First-principles data

HSE06 hybrid DFT run on (001) Ge2MgMnO6 surface (C2/c, No. 15), 2 O termination above O, from the bulk band edges finished: surface ionization energy = 6.64 eV
r2SCAN meta-GGA run on Ag5Au4Zn2 (P2/m, No. 10) finished: ΔHf = -0.10 eV per atom